DFT results

Task: estimate the r2SCAN+rVV10 shifted to the HSE06 gap result for Ba4SbSe2Br in I4/mmm, tetragonal.
Answer: refractive index in the long-wavelength limit 2.45, high-frequency dielectric constant ε∞ 6.02, refractive index at 589 nm 2.54, birefringence Δn at long wavelengths 0.032, birefringence value (Δn) at λ = 589 nm 0.056 and threshold energy for direct absorption of 1 per micrometer 1.20 eV

Q: What does r2SCAN+rVV10 give for Au2Sn2Sb in Cc?
A: The Vzz(Sb) is -8.98 ×10²¹ V/m², the EFG asymmetry parameter η at the Sb site is 0.75, the modulus of the antimony nuclear quadrupole coupling e²Qq/h is 118 MHz and the highest zero-field quadrupole resonance frequency of the Sb nuclei is 32.5 MHz.

Q: What does r2SCAN and HSE06 give for wesselsite (CuSrSi4O10)?
A: The ν of the strongest IR band is 1000 cm^-1, the highest infrared intensity among the vibrational modes is 2456 km/mol, the infrared intensity sum is 12031 km/mol and the highest polar LO phonon frequency is 1294 cm^-1.

Task: estimate the PBEsol+DMFT at 600 K with a fixed double counting result for Hf2Ti3Ga4 in Cmcm (double counting: fixed, bands: pbesol, kelvin: 600).
Answer: proportion of states on the magnetic ions at the poorer edge of the DMFT band gap, defined as 0 if the gap is absent or set by a broad band 0.00 %

Task: estimate the r2SCAN+rVV10 result for C20H22Mo2N2O8 in P-1.
Answer: bulk modulus K 14 GPa

Task: estimate the r²SCAN result for α-Al2O3.
Answer: compressive thermal stress along a per unit temperature rise in a fixed cell at 300 K 4.2 MPa/K, thermal pressure coefficient along the b axis at 300 K 4.2 MPa/K and thermal pressure slope ∂Pth/∂T along c at 300 K 4.3 MPa/K

Q: What does r²SCAN give for ordered Hf0.25Ti0.75Fe in P4/mmm, tetragonal?
A: The ρλ along the worst axis is 30.4 ×10⁻¹⁶ Ω m².

Task: estimate the r²SCAN result for Al5RhHf in P4/mmm, tetragonal.
Answer: unscreened Drude plasma frequency ħω_p 5.38 eV, minimum principal-axis bare plasma energy ħω_p,min 4.23 eV, ħω of the lowest plasmon 16.91 eV, opaque-surface solar absorptance α_sol 44 %, visible light transmission (VLT) through a 10 nm film 24 % and hyperbolic window width 0.00 eV